r2SCAN meta-GGA predicts that CsB5O8 (P21/c) has a Bader volume averaged over Cs sites of 35.4 Å3, a Bader volume averaged over B sites of 1.5 Å3 and a Bader volume averaged over O sites of 16.6 Å3. r2SCAN with hybrid band edges gives amorphous La0.5Ta0.5O1.71N0.19 on InAs (remark: a learned potential made the glass; this method failed its lab check) a conduction-edge offset (La0.5Ta0.5O1.71N0.19 minus InAs) of 3.13 eV and a valence-edge offset (barrier for holes from InAs into La0.5Ta0.5O1.71N0.19) of 1.565 eV. r2SCAN+rVV10 gives C22H16Ag4N14O12 (P-1, #2) a mean atomic volume of 10 Å3/atom. PET-MAD-S 1.6 (machine-learned potential) predicts that Sc3InGaN5 (Imm2) has a formation energy per atom of -1.3 eV/atom. r2SCAN meta-GGA predicts that CdZn3SSe3 (P3m1, #156) has a formation energy per atom of -0.8 eV/atom. r2SCAN+U and HSE06 gives MnIn2GaO6 (P1, #1) a frequency of the strongest IR mode of 466 cm⁻¹, an intensity of the strongest infrared line of 1572 km/mol, a total infrared intensity of 7651 km/mol and a highest LO frequency of the IR-active modes of 686 cm⁻¹. r2SCAN meta-GGA gives CeAs2P3 (P21/m) an electric field gradient (EFG) V_zz at arsenic nuclei of -27.0 ×10²¹ V/m², a quadrupole asymmetry parameter for arsenic of 0.60, a modulus of the arsenic nuclear quadrupole coupling e²Qq/h of 203 MHz and a highest pure quadrupole resonance frequency of arsenic of 107 MHz. DFT-LDA predicts that HfWO4 (I41md, #109) has a near-Fermi-level density of states (DOS, window half-width ≈ 0.4 eV) of 0.378 states/eV per atom.